r²SCAN gives Ba2Ca3Zn2 (Cmmm) an interband ε2 (3 eV) of 4.8 and an interband ε2 (5 eV) of 2.9. r²SCAN predicts that an In substitutional on Al in Ba-Zn-Al compound Ba2ZnAl (R3m) (on 1 of 7 sublattice sites) has a lattice constant a of 4.580 Å, a lattice constant c of 27.53 Å, a mean distance from the doped site to its 3 nearest neighbours of 2.751 Å and a change in volume per atom of 1.262 %. r²SCAN gives ordered Na0.5Li1.5SrO2 (Cm) a transverse speed of sound in a polycrystal of 3.450 km/s and an elastic Debye temperature of 486.7 K. r²SCAN+rVV10 gives Ag2SbTe2Se (Cmc21) an elastic constant (C11) of 25.2 GPa, an elastic constant (C12) of 19.6 GPa, an elastic constant (C13) of 11.8 GPa, an elastic constant (C22) of 30.4 GPa, an elastic constant (C23) of 14.3 GPa and an elastic constant (C33) of 33.7 GPa.